First-principles data

Formula, Space group, Theory, Mean phonon frequency by HSE06 [cm⁻¹], Zero-point energy by HSE06 [meV per atom], Lowest phonon among the waves that double the cell (negative if imaginary) by HSE06 [cm⁻¹], Top of the phonon spectrum by HSE06 [cm⁻¹]
Ag2 S2 Si1 Te2 Zn1, No. 5, harmonic phonons in HSE06 (as a correction to r²SCAN's), 168, 31.3, 27, 517